DFT (r2SCAN) gives trigonal Ta2Nb2CN (space group #156) ((0001)-plane biaxial strain: +1%) a lowest ω_opt(Γ) (< 0 if imaginary) of 71.54 cm-1.
DFT-PBEsol gives tetragonal TiNb2Mn3 (space group #123) (+1% uniaxial strain parallel to [100]) a lowest ω_opt(Γ) (< 0 if imaginary) of 97.33 cm-1.
DFT (r2SCAN) predicts that cubic nickel disilicide (space group #225) has a lowest ω_opt(Γ) (< 0 if imaginary) of 318.1 cm-1, a total EPC strength λ of 0.274 and a 300 K electron mean free path of 13.97 nm.
PET-OMat-S (machine-learned potential) gives hexagonal RbYO2 (space group #194) a lowest ω_opt(Γ) (< 0 if imaginary) of 47.32 cm-1, a direction-averaged lattice contribution to the thermal conductivity at 300 K of 6.048 W/(m K), a lattice thermal conductivity κ_⊥ (normal to c) at 300 K of 6.940 W/(m K), a lattice thermal conductivity parallel to c (300 K) of 4.264 W/(m K) and a Tr(κ_L)/3 at 300 K with zero isotopic mass variance of 6.093 W/(m K).
SevenNet-l3i5 (machine-learned potential) gives monoclinic Ba2Nb2O7 (space group #12) (at a pressure of 8 GPa) a lowest ω_opt(Γ) (< 0 if imaginary) of -78.49 cm-1.
rVV10 predicts that orthorhombic NaZnCl3 (space group #36) has a lowest ω_opt(Γ) (< 0 if imaginary) of 29.35 cm-1.
MACE-MPA-0 (machine-learned potential) predicts that monoclinic ordered HgSnAs1.5Sb0.5 (space group #5) has a lowest ω_opt(Γ) (< 0 if imaginary) of 13.79 cm-1.
DFT (r2SCAN) predicts that Ti5Ga (space group Cmmm) (+1% uniaxial strain along [001]) has a lowest ω_opt(Γ) (< 0 if imaginary) of 167.4 cm-1.
MACE-MPA-0 (machine-learned potential) gives cubic WMnRuAl (space group #216) a lowest ω_opt(Γ) (< 0 if imaginary) of 147.2 cm-1.
DFT-PBEsol gives Al4NAsSb2 (space group R3m) a lowest ω_opt(Γ) (< 0 if imaginary) of -59.61 cm-1.
DFT (r2SCAN) predicts that R-Nb2O5 (space group C2/m) (+3.6% shear strain between [010] and [001]) has a lowest ω_opt(Γ) (< 0 if imaginary) of 125.1 cm-1, an average high-frequency dielectric constant of 4.716 and a n_avg (long-wavelength limit, mean over directions) of 2.171. When unstrained Nb2O5 (B, C2/c) is measured, the refractive index is 2.64 (at 632.8 nm).
HISS gives cubic Fe2Rh (space group #227) (remark: doubtful) a lowest ω_opt(Γ) (< 0 if imaginary) of 61.40 cm-1.
DFT (r2SCAN) gives Ba2AuO2Cl (space group R-3m) a lowest ω_opt(Γ) (< 0 if imaginary) of 43.59 cm-1, an average high-frequency dielectric constant of 3.480, a n_avg (long-wavelength limit, mean over directions) of 1.865 and an optical anisotropy Δn (n_e − n_o) of -0.014.
MACE-MPA-0 (machine-learned potential) gives monoclinic In4BAs2PSb2 (space group #8) a lowest ω_opt(Γ) (< 0 if imaginary) of 46.34 cm-1.
DFT-PBEsol gives cubic TaOs2In (space group #225) a lowest ω_opt(Γ) (< 0 if imaginary) of 132.4 cm-1.
hybrid DFT (HSE06) predicts that orthorhombic CsAuMgTe2 (space group #67) ((010)-plane biaxial strain: -3%) has a lowest ω_opt(Γ) (< 0 if imaginary) of 16.30 cm-1.
DFT-PBEsol gives HgAu2ZnGa (space group P3m1) a lowest ω_opt(Γ) (< 0 if imaginary) of 40.61 cm-1.
DFT (r2SCAN) predicts that triclinic ordered Ba2SiSe0.5S3.5 (space group #1) has a lowest ω_opt(Γ) (< 0 if imaginary) of 52.82 cm-1, an average high-frequency dielectric constant of 4.503 and a n_avg (long-wavelength limit, mean over directions) of 2.122.
hybrid DFT (HSE06) gives tetragonal Y2ZrAs3 (space group #139) a lowest ω_opt(Γ) (< 0 if imaginary) of 84.25 cm-1.
DFT (r2SCAN) gives L10 NiFe (-1.5% uniaxial strain parallel to [100]) a lowest ω_opt(Γ) (< 0 if imaginary) of 212.5 cm-1.
PET-OMat-S (machine-learned potential) gives orthorhombic TaWZr2C4 (space group #25) a lowest ω_opt(Γ) (< 0 if imaginary) of 74.60 cm-1.
MACE-MPA-0 (machine-learned potential) gives CaO3 (space group Aea2) a lowest ω_opt(Γ) (< 0 if imaginary) of 124.5 cm-1.
SOGGA11 predicts that orthorhombic NbPt2 (space group #71) has a lowest ω_opt(Γ) (< 0 if imaginary) of 102.1 cm-1.
DFT (r2SCAN) gives CrB-type vanadium monoboride (+2.4% equibiaxial strain in (100), other strain components zero) a lowest ω_opt(Γ) (< 0 if imaginary) of 266.1 cm-1.